Calculated properties

1. monoclinic lead tin magnesium telluride PbSnMgTe$_{3}$ (space group C2/m), 57% unlike-species pairs, C2 ordering: r2SCAN electron effective mass 0.26 electron masses
2. monoclinic rubidium potassium indium iodide Rb$_{3}$KIn$_{2}$I$_{6}$ (space group C2/m): r2SCAN+rVV10 electrons per atom (filled shells, Rb 4p) 6.0, band centre from the valence band top (filled shells, Rb 4p) -10.40 eV, electrons per atom (filled shells, K 3p) 6.0, band centre from the valence band top (filled shells, K 3p) -13.23 eV, electrons per atom (filled shells, In 5s) 2.0, band centre from the valence band top (filled shells, In 5s) -2.43 eV
3. Sr2CuCrO3S (space group P4/nmm), at 300 K: r2SCAN lattice thermal conductivity (a) 2.8 W/(m K), lattice thermal conductivity (b) 2.8 W/(m K), lattice thermal conductivity (c) 1.3 W/(m K)
4. 2H-PbI$_{2}$: r2SCAN shifted to the HSE06 gap+SOC refractive index at 589 nm (across c) 3.10, refractive index at 589 nm (along c) 2.82; vs observed: refractive index = 2.8 (at 589 nm, in the basal plane), refractive index = 2.13 (at 589 nm, along c)
5. orthorhombic Rb$_{2}$Bi(IO$_{3}$)$_{5}$ (space group Aem2): r2SCAN energy above hull 0.0 meV/atom, cohesive energy 3.02 eV/atom, density 5.17 g/cm³, formation energy with spin-orbit coupling -0.697 eV/atom
6. tetragonal calcium fluoride CaF$_{2}$ (space group P4$_{2}$/mnm): r2SCAN distance to the next valence band 0.12 eV
7. tetragonal gold aluminum titanium selenide AuAlTiSe$_{4}$ (space group I$\bar{4}$): optB88-vdW formation energy -0.70 eV per atom
8. a-Al$_{0.7}$Ti$_{0.3}$O$_{1.65}$ gate dielectric on 1L WSe$_{2}$: r2SCAN (remark: a learned potential made the glass; this method failed its lab check) insulator density 3.057 g/cm³, insulator's optical permittivity 3.242
9. SrCaZnAs2 (space group Cmc21): r2SCAN+rVV10 rms displacement along one axis at 298 K (Sr) 0.110 Å, rms displacement along one axis at 298 K (Ca) 0.096 Å, rms displacement along one axis at 298 K (Zn) 0.105 Å, rms displacement along one axis at 298 K (As) 0.092 Å
10. hexagonal strontium arsenide SrAs (space group P$\bar{6}$2m), valence-band holes: HSE06+SOC Seebeck coefficient at 600 K (doping 1e+18 per cm³) 462 μV/K, Seebeck coefficient at 600 K (doping 1e+19 per cm³) 327 μV/K, Seebeck coefficient at 600 K (doping 1e+20 per cm³) 157 μV/K, Seebeck coefficient at 600 K (doping 1e+21 per cm³) 58 μV/K
11. rhombohedral TiNb$_{2}$Te$_{4}$Se$_{2}$ (space group R3m): r2SCAN+rVV10 mean Bader charge (Ti) 1.67 e, mean Bader charge (Nb) 1.19 e, mean Bader charge (Te) -0.58 e, mean Bader charge (Se) -0.87 e
12. hexagonal Mg-Y-Zn compound MgYZn$_{4}$ (space group P6/mmm), Sn$_{Mg}$ center, 1 in every 6 substituted: r2SCAN-L density of states within about 0.4 eV of the Fermi level 0.437 states/eV per atom